Calculated properties

crystal, space group, theory, remark, result
W3Mo5, "P4/mmm, #123", MACE-MPA-0 (machine-learned potential), -, unit cell volume 126.4 Å³; number of formula units Z 1; volume per atom 15.80 Å³
Rh6SnPb, Cmmm, PBEsol, doubtful: it relaxed to a cell whose proportions differ from the given one's by over 8%, unit cell volume 243.1 Å³; number of atoms in the cell 16
Nb2Ru3Mo4, P-3m1, MACE-MPA-0 (machine-learned potential), -, unit cell volume 142.1 Å³; number of formula units Z 1
Nb3Pd4, "I4/mmm, #139", PBEsol, -, cell volume V (Z = 2) 222.7 Å³
NbV3O10, "P-4m2, #115", r2SCAN+rVV10, -, cell volume V 179.2 Å³; number of atoms in the cell 14
Cu3Nb7O19, "P63/m, #176", r²SCAN, -, unit-cell volume 680.3 Å³; number of atoms in the cell 58; volume per atom 11.73 Å³
ordered CuIn0.5Ga0.5Se1.5S0.5, "Cm, #8", PBEsol, -, conventional cell volume 349.6 Å³; number of atoms in the cell 16; volume per atom 21.85 Å³
Fe2Pd3Al6, "P-3m1, #164", r²SCAN, -, unit-cell volume (Z = 1) 157.2 Å³
CdRhNiPb, "F-43m, #216", PBEsol, -, volume of the conventional unit cell 261.2 Å³; number of formula units Z 4; volume per atom 16.33 Å³
Fe2Ir2O7, Fd-3m, PBE+U, -, unit-cell volume (Z = 8) 950.4 Å³
SrSc2S4, "Pnma, #62", r²SCAN, -, volume of the conventional unit cell (Z = 4) 607.9 Å³; volume per atom 21.71 Å³
CaEu2Al3Si3, "P63/mmc, #194", PBE+U, -, unit cell volume (Z = 2) 419.9 Å³
K2Mg(CO3)2 (potassium magnesium carbonate), "R-3m, #166", HSE06+D3, -, cell volume V (hexagonal axes) 386.8 Å³; number of formula units Z 3
Ti2N2FBr, "Pmm2, #25", LDA+U, -, unit cell volume (Z = 1) 85.85 Å³
CuNbMoS4, "Pm, #6", r²SCAN, -, unit-cell volume 122.9 Å³; number of formula units Z 1
Y6MgIn3, "P21/m, #11", r²SCAN, -, cell volume V (Z = 2) 559.2 Å³; volume per atom 27.96 Å³